Calculated properties

[PBEsol] GaMn3 (space group Pm-3n, No. 223): unit cell volume = 88.69 Å³, number of formula units Z = 2
[r²SCAN] Cu27Se16 (space group Pm, No. 6): conventional cell volume = 748.2 Å³, number of formula units Z = 1
[r²SCAN+rVV10] TlRbS3 (space group P21, No. 4): unit cell volume = 299.6 Å³, number of formula units Z = 2
[HSE06] AlRhZrBa (space group F-43m, No. 216): unit cell volume = 331.7 Å³, number of atoms in the cell = 16
[r²SCAN] GaMn2Po (space group I4/mmm, No. 139): volume of the unit cell (Z = 4) = 352.5 Å³
[PBEsol] Ni2CoSb8 (space group P-1, No. 2): cell volume V (11 atoms) = 239.0 Å³
[PBEsol] Ag3O4 (trisilver tetroxide) (space group P21/c, No. 14): unit cell volume = 180.2 Å³, number of atoms in the cell = 14
[rMS-RPBEl] Hf4GeC2S (space group P-6m2, No. 187): cell volume (Z = 1) = 122.4 Å³, volume per atom = 15.30 Å³